Calculated properties

Cu₂Ra₃H₈ (#166)
functional: HSE06
theoretical minimum direct band gap: 3.22 eV
theoretical Eg (with SOC): 2.82 eV
theoretical smallest direct gap including spin–orbit coupling (SOC): 3.22 eV

ilmenite-type ZnTiO3 (R-3)
functional: HSE06+BSE
binding energy E_bind of the lowest momentum-direct exciton: 0.425 eV
optical gap (lowest bright exciton): 4.371 eV
index of refraction at 589 nm (excitons included): 2.418

AlGa₃Ag (#186)
functional: r2SCAN
remark: doubtful
N(E) within ~0.2 eV of EF: 0.316 states/eV per atom

Ir₃MnLa₂P₄ (#115)
functional: HSE06
volume per atom: 17 Å³ per atom